Calculated properties

1. Y3As2S (P-3m1): DFT-r2SCAN cell volume V (6 atoms) 141.2 Å³, volume per atom 23.53 Å³
2. ZrMn2Pd9 (P4/mmm): DFT-PBEsol volume of the conventional unit cell 177.2 Å³, number of atoms in the cell 12, volume per atom 14.77 Å³
3. Li4BaMgSi2 (Pmm2): MACE-MPA-0 (machine-learned potential) (remark: doubtful: it relaxed to a cell whose proportions differ from the given one's by over 8%) unit-cell volume 166.0 Å³, number of formula units Z 1
4. bcc Au: EAM (force field) unit cell volume 34.51 Å³, number of atoms in the cell 2, volume per atom 17.25 Å³
5. WMoCuAl9 (P312): MS0 volume of the conventional unit cell 178.8 Å³, number of formula units Z 1, volume per atom 14.90 Å³
6. zincblende CdS: DFT-PBE cell volume V (8 atoms) 209.2 Å³, volume per atom 26.14 Å³
7. Pt5Sn (C2/m): PET-MAD-S 1.6 (machine-learned potential) unit cell volume 192.0 Å³, number of atoms in the cell 12
8. CsHgScSe3 (Cmcm): r2SCAN+rVV10 unit-cell volume (24 atoms) 699.1 Å³
9. HfZrN2F2 (P-4m2): rVV10 cell volume V 70.73 Å³, number of formula units Z 1
10. Zn7Cu (Fmmm): MACE-MPA-0 (machine-learned potential) unit cell volume (32 atoms) 457.4 Å³
11. LiV2O5 (Pmn2_1): r2SCAN+U unit-cell volume (Z = 2) 188.8 Å³, volume per atom 11.80 Å³
12. 2H-WTe2 (P63/mmc): vdW-DF-C09 cell volume 150.8 Å³, number of atoms in the cell 6